Simulation summary

compound & space group & system & method & remark & 300 K Seebeck coefficient when doped to 1e+18 carriers per cubic centimeter [μV K⁻¹] & 300 K Seebeck coefficient when doped to 1e+19 carriers per cubic centimeter [μV K⁻¹] & 300 K Seebeck coefficient when doped to 1e+20 carriers per cubic centimeter [μV K⁻¹] & 300 K Seebeck coefficient when doped to 1e+21 carriers per cubic centimeter [μV K⁻¹] \\
\hline
MgAl$_{2}$Cl$_{8}$ & C2/c & p-type conduction & r2SCAN+SOC & The holes are so heavy that they may hop rather than move in bands, which the calculation assumes & 751 & 552 & 354 & 158 \\